Simulation summary

When quadruple perovskite Fe$_{4}$Cu$_{3}$TbO$_{12}$ (at 600 K) is calculated with r²SCAN+U, the heat capacity at constant volume (C$_{v}$) is 3.85 MJ/(m³ K) and the force from third-order IFCs as % of that from second-order IFCs at classical thermal displacements is 20.
We ran DFT-r2SCAN on SiO$_{2}$ (P2$_{1}$/c, #14) (at 300 K) and found that its heat capacity at constant volume (C$_{v}$) is 1.73 MJ/(m³ K).